DFT results

r2SCAN+rVV10 gives Y4In4O11 (yttrium indium oxide) (P1) a magnetic moment of 0.0 μ_B/atom.

MS-PBEl predicts that intermetallic MnCo2Ni8 (C2/m) has a magnetic moment of 1.1 μ_B/atom.

GGA-PBEsol predicts that intermetallic CeNi2Al3 (P6/mmm) has a magnetic moment of 0.0 μ_B/atom.

r2SCAN meta-GGA gives Mn2FeInN (manganese iron indium nitride) (P4/mmm) a magnetic moment of 0.0 μ_B/atom.

r2SCAN+rVV10 predicts that CsNiThSe3 (cesium nickel thorium selenide) (P-1) has a magnetic moment of 0.0 μ_B/atom.

HSE06 hybrid DFT predicts that Sr3Si2As4 (C2/c) has a magnetic moment of 0.0 μ_B/atom.

r2SCAN+rVV10 gives SnS (Pmn21) a magnetic moment of 0.0 μ_B/atom.

r2SCAN+rVV10 gives PrC12Br2 (Immm) (remark: 4f moments left out) a magnetic moment of 0.0 μ_B/atom.

r2SCAN+rVV10 gives Sn3Se4S (C2/m) a magnetic moment of 0.0 μ_B/atom.

vdW-DF3-opt2 predicts that Sc5SbTe4 (I4/m) has a magnetic moment of 0.0 μ_B/atom.

r2SCAN+U gives Li6FeO4 (lithium iron oxide) (P42/nmc) a magnetic moment of 0.4 μ_B/atom.

r2SCAN+U gives Na3MnIn3O8 (sodium manganese indium oxide) (R-3m) a magnetic moment of 0.0 μ_B/atom.

HSE06 hybrid DFT gives NiBiO4 (I41md) a magnetic moment of 0.2 μ_B/atom.

r2SCAN+rVV10 gives MgNiGe3As4 (P3m1) a magnetic moment of 0.0 μ_B/atom.

r2SCAN+rVV10 gives CsFeAlH6 (cesium iron aluminum hydride) (C2/m) a magnetic moment of 0.0 μ_B/atom.

r2SCAN+rVV10 gives the (110) intermetallic TiMnPtAl surface (F-43m) (4.2 Å film) (remark: doubtful) a magnetic moment of 0.6 μ_B/atom.

r2SCAN+U gives Ba4YNp3O12 (barium yttrium neptunium oxide) (C2/m) a magnetic moment of 0.0 μ_B/atom.

r2SCAN+rVV10 predicts that MnGa4 (Im-3m) (remark: in its own antiferromagnetic order) has a magnetic moment of 0.0 μ_B/atom.

r2SCAN meta-GGA predicts that Ca6Rh2Au (Immm) has a magnetic moment of 0.0 μ_B/atom.

DFT-LDA gives intermetallic VAu2 (Cmcm) a magnetic moment of 0.0 μ_B/atom.

r2SCAN+rVV10 predicts that Co5PdTe12 (C2/m) has a magnetic moment of 0.0 μ_B/atom.

r2SCAN+U gives Na2ZnMnO4 (sodium zinc manganese oxide) (P2/m) a magnetic moment of 0.0 μ_B/atom.

r2SCAN meta-GGA gives WC-type VN (P-6m2) a magnetic moment of 0.0 μ_B/atom.

r2SCANh predicts that Sr16Ag2Zr3Ti11O46(O2) (P1) has a magnetic moment of 0.0 μ_B/atom.

r2SCAN meta-GGA predicts that intermetallic MgTa3Ru4 (Pmmm) (remark: the magnetic order is undecided) has a magnetic moment of 0.0 μ_B/atom.

r2SCAN meta-GGA gives intermetallic Hf2Mn3Ni (R-3m) a magnetic moment of 1.3 μ_B/atom.

r2SCAN meta-GGA gives CuWO3F2 (P21/m) a magnetic moment of 0.0 μ_B/atom.

r2SCAN meta-GGA predicts that Ti6Pb2O (titanium lead oxide) (P-3m1) has a magnetic moment of 0.0 μ_B/atom.

HSE12s predicts that BaYMn4P4 (P4/mmm) (at 3 GPa) has a magnetic moment of 1.8 μ_B/atom.

r2SCAN meta-GGA gives Mg2Pd5Sb (Pbam) a magnetic moment of 0.0 μ_B/atom.

r2SCAN+rVV10 predicts that CuMgHg2GaTe5 (C2221) has a magnetic moment of 0.0 μ_B/atom.

HSE06 hybrid DFT gives intermetallic MnCo2Al3 (P4/mmm) a magnetic moment of 0.6 μ_B/atom.